Simulation summary

Na3Ba3P2Sb in P-62m was studied in AM05, where its unit cell volume equals 268.3 Å³ and its number of formula units Z equals 1.

Within r2SCAN, Th3NbAlSn4 in Cmcm is found to have a unit cell volume (Z = 4) of 942.5 Å³.